Simulation summary

[r2SCAN meta-GGA] NbPd6Cu intermetallic (Amm2, no. 38): mean density of states in a window of roughly ±0.4 eV centred on EF = 0.694 states/eV per atom
[DFT-LDA] NbNi2Al8 intermetallic (Immm, no. 71) (remark: doubtful: the average over energy may be far from the value at the Fermi level itself, and can even change the other way): mean density of states in a window of roughly ±0.4 eV centred on EF = 0.320 states/eV per atom
[r2SCAN meta-GGA] cobalt germanide Co2Ge (Pnma, no. 62): mean density of states in a window of roughly ±0.4 eV centred on EF = 0.750 states/eV per atom, electron spin polarization in an energy window around EF = -42.84 %, maximum site-projected spin moment = 1.130 μ_B
[mTASK] IrRhZnAl (F-43m) (remark: doubtful): mean density of states in a window of roughly ±0.4 eV centred on EF = 0.261 states/eV per atom
[SCAN+rVV10] Ta6CN2 (P-3m1, no. 164), neutral tantalum-site vacancy (site 2 of 3), 36-atom cell: mean density of states in a window of roughly ±0.4 eV centred on EF = 0.389 states/eV per atom
[HSE06 hybrid DFT] strontium magnesium rhodium germanide Sr2MgRh4Ge3 (C222, no. 21), aluminum-on-germanium substitution (4-fold site), 1 in 9: mean density of states in a window of roughly ±0.4 eV centred on EF = 0.309 states/eV per atom
[DFT (PBEsol)] W3Al4 intermetallic (I4/mmm, no. 139): mean density of states in a window of roughly ±0.4 eV centred on EF = 0.646 states/eV per atom
[r2SCAN meta-GGA] Pt2PdSi4 (R-3m), Ag substituting for Pt, 1 in 8: mean density of states in a window of roughly ±0.4 eV centred on EF = 0.299 states/eV per atom
[DFT (PBEsol)] manganese copper telluride MnCu3Te4 (P-43m, no. 215): mean density of states in a window of roughly ±0.4 eV centred on EF = 0.580 states/eV per atom, electron spin polarization in an energy window around EF = 24.26 %, maximum site-projected spin moment = 2.983 μ_B
[DFT-LDA] RuPt intermetallic (Pmma, no. 51): mean density of states in a window of roughly ±0.4 eV centred on EF = 1.462 states/eV per atom
[r2SCAN+rVV10] nickel copper oxide NiCu3O6 (Cmmm, no. 65), cadmium-on-copper substitution (site 1 of 2), 1 in 9: mean density of states in a window of roughly ±0.4 eV centred on EF = 0.344 states/eV per atom, electron spin polarization in an energy window around EF = -14.96 %, net μ_spin per cell = 10.08 μ_B, maximum site-projected spin moment = 0.967 μ_B
[DFT (PBEsol)] TiMoCN (P-3m1): mean density of states in a window of roughly ±0.4 eV centred on EF = 0.618 states/eV per atom, electron spin polarization in an energy window around EF = 6.20 %, maximum site-projected spin moment = 0.455 μ_B
[vdW-DF-cx] α-SnO, iron-on-tin substitution, 1 in 16: mean density of states in a window of roughly ±0.4 eV centred on EF = 0.082 states/eV per atom, electron spin polarization in an energy window around EF = -43.88 %, net μ_spin per cell = 4.002 μ_B, maximum site-projected spin moment = 3.504 μ_B
[DFT (PBEsol)] Fe2Co2Cu5Au3 intermetallic (Cm, no. 8), -1.5% biaxial strain in the (001) plane, other dimensions held: mean density of states in a window of roughly ±0.4 eV centred on EF = 0.637 states/eV per atom, electron spin polarization in an energy window around EF = -51.51 %, maximum site-projected spin moment = 2.733 μ_B, strain energy = 7.219 meV per atom, average of the two in-plane principal stresses (tension taken as positive) = -6.300 GPa
[DFT (PBEsol)] copper zinc gallium selenide CuZn2GaSe4 (R3m, no. 160), neutral zinc-site vacancy (site 1 of 2), 32-atom cell (remark: doubtful: the average over energy may be far from the value at the Fermi level itself, and can even change the other way): mean density of states in a window of roughly ±0.4 eV centred on EF = 0.233 states/eV per atom
[DFT (PBEsol)] TaNbCAs (P-3m1, no. 164), silicon-on-arsenic substitution, 1 in 8: mean density of states in a window of roughly ±0.4 eV centred on EF = 0.330 states/eV per atom